Formula	Symmetry	Theory	Result
La4NiSe3	P2/c	r²SCAN+rVV10	worst-axis resistivity scaling figure of merit ρ0 × λ 57.0 ×10⁻¹⁶ Ω m²
YZn3	Cmcm	r2SCAN	worst-axis resistivity scaling figure of merit ρ0 × λ 19.7 ×10⁻¹⁶ Ω m²
Au2Zn2In	I4/mmm	r2SCAN	worst-axis resistivity scaling figure of merit ρ0 × λ 12.3 ×10⁻¹⁶ Ω m²
CoPd2Y6	P21/c	r2SCAN	worst-axis resistivity scaling figure of merit ρ0 × λ 35.2 ×10⁻¹⁶ Ω m²
Sr3PtIn3	C2/m	r2SCAN	worst-axis resistivity scaling figure of merit ρ0 × λ 60.4 ×10⁻¹⁶ Ω m²
Pt2RhTa	I4/mmm	r2SCAN	worst-axis resistivity scaling figure of merit ρ0 × λ 18.3 ×10⁻¹⁶ Ω m²
CoIrZr3	C2/m	r2SCAN	worst-axis resistivity scaling figure of merit ρ0 × λ 22.4 ×10⁻¹⁶ Ω m²; spin polarization of the current 5 %
Fe5Pt	Cmmm	r2SCAN	worst-axis resistivity scaling figure of merit ρ0 × λ 11.4 ×10⁻¹⁶ Ω m²; spin polarization of the current 68 %